When ScZrRu [C2/m] is calculated with DFT-r2SCAN, the mean Bader atomic volume of scandium is 13.1 Å³, the mean Bader atomic volume of zirconium is 19.3 Å³ and the mean Bader atomic volume of ruthenium is 28.0 Å³.